Simulation summary

| Crystal | Space group | System | Theory | RPBE formation energy with respect to the mixture of competing phases [meV atom⁻¹] |
|---|---|---|---|---|
| HfMoO4(TeO3) | P3m1 | compare: mixture | RPBE against the same mixture | -18 |